Calculated properties

crystal & symmetry & method & vacuum work function [eV] \\
\hline
Ir$_4$Mn$_3$Ge(11$\bar{2}$0) surface & P$\bar{6}$m2 & r2SCAN & 4.2 \\